Ba2BiTaO6 (C2/m) / r²SCAN / C<sub>11</sub> 227 GPa / C<sub>12</sub> 76.1 GPa / C<sub>13</sub> 101 GPa / C<sub>22</sub> 213 GPa / C<sub>23</sub> 111 GPa / C<sub>33</sub> 218 GPa
orthorhombic K<sub>3</sub>CrH<sub>7</sub> (Fmm2, orthorhombic) / r2SCAN shifted to the HSE06 gap / direct absorption edge (α = 1 μm⁻¹) 4.90 eV / calculated absorption onset energy minus bandgap 0.26 eV / direct absorption edge (α = 10 μm⁻¹) 6.09 eV / absorption coefficient at 589 nm from direct transitions 0.00 per μm / photovoltaic efficiency limit of a 0.5 μm film from direct optical transitions 0.0 %
Sc2CoCu (P4/mmm) / r2SCAN with spin–orbit coupling / Co orbital moment for magnetization along the c axis 0.050 Bohr magnetons / Co orbital moment for magnetization along the a axis 0.048 Bohr magnetons
cubic Cs<sub>3</sub>Sr<sub>4</sub>F<sub>12</sub> (Im-3, cubic) / HSE06 / calculated band gap in one spin channel 8.61 eV